Computed values

monoclinic LaRhWO6 (C2/m, #12); r²SCAN+U, of the electrons alone, at long wavelengths; refractive index (RI): 2.569; birefringence magnitude: 0.065